compound  space group  theory  result
C13H7ClN2O2  P-1  r2SCAN+rVV10  electron mass (at 13° from b) 2.6 m_e; electron mass (at 12° from a) 14 m_e
IPoY  Pmmn  r2SCAN+rVV10  electron mass (along b) 0.42 m_e; electron mass (along a) 0.68 m_e; electron mass (along c) 1.2 m_e
MnOPSi  Pmc2<sub>1</sub>  r2SCAN meta-GGA  electron mass (along a) 0.59 m_e; electron mass (along c) 1.8 m_e; electron mass (along b) 5.8 m_e
As<sub>2</sub>FGd<sub>5</sub>O<sub>10</sub>  P1  r2SCAN meta-GGA  electron mass (at 13° from [1−1−1]) 3.0 m_e; electron mass (at 32° from [111]) 5.3 m_e; electron mass (along [01−1]) 9.0 m_e
CuHfInSe<sub>3</sub>  P2<sub>1</sub>/m  r2SCAN meta-GGA  electron mass (along b) 0.40 m_e; electron mass (normal to the bc plane) 0.85 m_e; electron mass (along c) 1.7 m_e
K2NaTlBr4  P2/m  r2SCAN+rVV10  electron mass (along b) 0.45 m_e; electron mass (along c) 0.49 m_e; electron mass (normal to the bc plane) 1.9 m_e
AuNpRbS<sub>3</sub>  Cmcm  r2SCAN+rVV10  electron mass (along a) 1.8 m_e; electron mass (along c) 6.4 m_e; electron mass (along b) 42 m_e
HfRb<sub>2</sub>Se<sub>3</sub>  Cmcm  r2SCAN+rVV10  electron mass (along c) 0.23 m_e; electron mass (along a) 2.3 m_e; electron mass (along b) 8.0 m_e